Q: What does DFT-HSE06 give for the point defect Nd_{Zn} in ordered Mg0.125Zn0.875O [Cm] (at (0.09, 0, 0.67), Wyckoff 2a) (remark: further charges may be stable; 4f levels left out)?
A: The (+/0) thermodynamic transition level above the valence band edge is 2.77 eV and the (+/0) thermodynamic transition level below the conduction band edge is 0.04 eV.